Simulation summary

Crystal & Space group & Case & Method & Isomer shift against EuF3 (Eu) [mm/s] & Quadrupole coupling (Eu) [mm/s] & Field gradient Vzz (Eu) [×10²¹ V/m²] & Field gradient's asymmetry (Eu) \\
\hline
orthorhombic Ga2EuSe4 & Cccm, No. 66 & 151Eu Mössbauer spectroscopy & r2SCAN+rVV10 & -13.4 & 6.57 & 5.23 & 0.60 \\